| Compound | Theory | Remark | Result |
|---|---|---|---|
| amorphous Si$_{0.87}$Al$_{0.13}$O$_{0.91}$N$_{0.68}$ | r2SCAN+rVV10 | a learned potential made the glass | harmonic heat capacity (500 K) 0.968 J/(g K); harmonic heat capacity (600 K) 1.04 J/(g K) |
| amorphous Ge39Sb19Te22Se20 | r2SCAN+rVV10 | a learned potential made the glass | harmonic heat capacity (100 K) 0.196 J/(g K); harmonic heat capacity (150 K) 0.227 J/(g K); harmonic heat capacity (200 K) 0.241 J/(g K); harmonic heat capacity (250 K) 0.248 J/(g K); harmonic heat capacity (300 K) 0.252 J/(g K); harmonic heat capacity (400 K) 0.256 J/(g K) |
| amorphous In$_2$O$_3$-doped SnO$_2$ (11.7 mol% In$_2$O$_3$) | r2SCAN+rVV10 | a learned potential made the glass | harmonic heat capacity (100 K) 0.156 J/(g K); harmonic heat capacity (150 K) 0.232 J/(g K); harmonic heat capacity (200 K) 0.292 J/(g K); harmonic heat capacity (250 K) 0.337 J/(g K); harmonic heat capacity (300 K) 0.370 J/(g K); harmonic heat capacity (400 K) 0.412 J/(g K) |
| amorphous Ge$_{32}$Te$_{28}$Sb$_{26}$Se$_{14}$ | r2SCAN+rVV10 | a learned potential made the glass | harmonic heat capacity (100 K) 0.189 J/(g K); harmonic heat capacity (150 K) 0.216 J/(g K); harmonic heat capacity (200 K) 0.228 J/(g K); harmonic heat capacity (250 K) 0.234 J/(g K); harmonic heat capacity (300 K) 0.237 J/(g K); harmonic heat capacity (400 K) 0.241 J/(g K) |
| amorphous SiO$_{0.14}$N$_{1.24}$ | r2SCAN+rVV10 | a learned potential made the glass | harmonic heat capacity (500 K) 0.955 J/(g K); harmonic heat capacity (600 K) 1.03 J/(g K) |
| amorphous Hf59Si29Y12 oxide | r2SCAN+rVV10 | a learned potential made the glass | harmonic heat capacity (100 K) 0.137 J/(g K); harmonic heat capacity (150 K) 0.206 J/(g K); harmonic heat capacity (200 K) 0.261 J/(g K); harmonic heat capacity (250 K) 0.303 J/(g K); harmonic heat capacity (300 K) 0.336 J/(g K); harmonic heat capacity (400 K) 0.380 J/(g K) |
| amorphous ZrO$_2$-Ta$_2$O$_5$-SiO$_2$-Nb$_2$O$_5$ (molar ratio 68.3:16.2:12:3.6) | r2SCAN+rVV10 | a learned potential made the glass | harmonic heat capacity (100 K) 0.160 J/(g K); harmonic heat capacity (150 K) 0.246 J/(g K); harmonic heat capacity (200 K) 0.313 J/(g K); harmonic heat capacity (250 K) 0.364 J/(g K); harmonic heat capacity (300 K) 0.402 J/(g K); harmonic heat capacity (400 K) 0.452 J/(g K) |